Calculated properties

crystal  space group  case  theory  remark  result
Mn3O(PO4)3  P21/m  -  r2SCAN+U  -  ρ 3.42 g/cm3
LaOs2Cd2C  P4/mmm  -  PBEsol  -  volume 17.7 Å³/atom
CuAl5Te8  C2  at 600 K  r2SCAN+rVV10  -  median mean free path of heat-carrying phonons 47 nm; v_median of heat-carrying phonons 1.9 km/s; median lifetime of heat-carrying phonons 23 ps
amorphous B0.6Nb0.4O1.9 on InGaSb2  -  -  r2SCAN with hybrid band edges  a learned potential made the glass; this method failed its lab check  electron tunneling barrier 1.807 eV; hole tunneling barrier 4.324 eV
MgTlAsCl6  P312  -  PBEsol  -  second-order elastic constant C13 15.21 GPa; second-order elastic constant C33 19.90 GPa; second-order elastic constant C44 8.79 GPa; ν_H 0.328; longitudinal wave speed c_L in a polycrystal 3.039 km/s; polycrystalline shear wave velocity 1.538 km/s
KFePdO4  P2/m  -  r2SCAN+U  -  number of 3p electrons per potassium atom in filled states 6.0; mean energy of the filled potassium 3p states measured from the valence band edge -12.64 eV; number of 3d electrons per iron atom in filled states 5.6; mean energy of the filled iron 3d states measured from the valence band edge -6.06 eV; number of 4d electrons per palladium atom in filled states 7.9; mean energy of the filled palladium 4d states measured from the valence band edge -4.06 eV
BeTeSe (Se fraction 0.508)  F-43m  statistically disordered mixed crystal  r2SCAN  -  average nearest-neighbor distance d(Be–Te) 2.42 Å; average nearest-neighbor distance d(Be–Se) 2.27 Å
Pb2HgCrO6  P-1  -  r2SCAN+rVV10  -  m_e* at 9° from b 1.6 m_0; CB effective mass m_e* at 19° from the a* direction 7.5 m_0; m_e* at 17° from c 10 m_0